Computed values

Within AM05, KCdFBrCl in Cm (remark: doubtful: it includes the strain energy of another functional's geometry) is found to have a configurational energy relative to the ordered Pm structure containing 57% unlike pairs of -2.622 meV per atom.